Calculated properties

At the r²SCAN+rVV10 level, tetragonal YSi2 (103) deposited on LuPd (100) shows an ideal work of separation of 2.66 J/m^2, a d_min (film–substrate) of 2.31 Å and a work function difference (YSi2 minus LuPd) of -0.14 eV.
At the WC level, Ti2InN MAX phase shows an average DOS within approximately ±0.2 eV of the Fermi level of 0.554 states/eV per atom.
According to r²SCAN+rVV10, tetragonal Ba2Zn (I4/mmm, no. 139) has a calculated energy gap of 0.00 eV.
According to r²SCAN+U, triclinic Mn5Ti(PO4)6 (P1, no. 1) has a calculated min. direct gap of 0.84 eV.